First-principles data

[DFT-PBEsol] CaZnBi (I4/mmm, #139): K0 = 44 GPa
[DFT-r2SCAN] BaTi₂P₂O (P4/mmm, #123): maximum spin moment within an atomic sphere = 0.39 μB
[r²SCAN+rVV10] Nb(110) on CuAlO2(01−12) (delafossite structure) (remark: this method failed its lab check): reversible work per unit area to separate the interface into two free surfaces = 2.11 J m-2, Wad (capped at 2γ_metal) = 2.11 J m-2, Young's contact angle = 98 deg
[r²SCAN+U] V₃O₃(PO₄) (R3m, #160): net spin moment = 0.55 Bohr magnetons per atom